Calculated properties

Task: estimate the PET-OMat-S (machine-learned potential) result for PbSn2S3 (space group P-3m1).
Answer: volume of the unit cell 154.0 Å³ and number of atoms in the cell 6

Q: What does rSCAN give for Ag1 Nb1 Pd1 (space group I4mm, no. 107)?
A: The cell volume V is 99.79 Å³, the number of atoms in the cell is 6 and the volume per atom is 16.63 Å³.

Q: What does DFT (PBEsol) give for Al1 C1 Nb1 Ti1 (space group P-6m2, no. 187)?
A: The unit cell volume is 111.3 Å³, the number of formula units Z is 2 and the volume per atom is 13.91 Å³.

Task: estimate the PET-OMat-S (machine-learned potential) result for C2 Ti1 W1 (space group R-3m, no. 166).
Answer: volume of the unit cell (hexagonal axes, 12 atoms) 123.9 Å³

Task: estimate the DFT (r2SCAN) result for CdHg5S6 (space group P31m).
Answer: unit cell volume 311.4 Å³ and number of atoms in the cell 12

Task: estimate the LDA+SOC result for β-HgS (space group F-43m).
Answer: conventional cell volume 194.2 Å³ and number of atoms in the cell 8

Task: estimate the DFT (r2SCAN) result for Sc6Ga2Sn (space group Immm).
Answer: conventional cell volume (36 atoms) 796.0 Å³ and volume per atom 22.11 Å³

Task: estimate the DFT (r2SCAN) result for Al1 Mo1 Ti3 (space group Cmcm, no. 63).
Answer: unit cell volume (Z = 4) 323.0 Å³

Q: What does DFT (PBEsol) give for Na1 Rh1 S2 (space group R-3m, no. 166)?
A: The cell volume (hexagonal axes, 12 atoms) is 251.0 Å³.

Task: estimate the r2SCAN+rVV10 result for Ag1 Cu1 Hg1 Sn1 Te4 (space group I-4, no. 82).
Answer: volume of the unit cell 503.0 Å³ and number of atoms in the cell 16

Task: estimate the DFT (PBEsol) result for C2 Hf1 Ta1 (space group R-3m, no. 166).
Answer: unit cell volume (hexagonal axes) 138.2 Å³ and number of formula units Z 3

Task: estimate the BEEF-vdW result for Al4 Ir2 Mn1 (space group R-3m, no. 166).
Answer: unit cell volume (hexagonal axes) 318.1 Å³ and number of atoms in the cell 21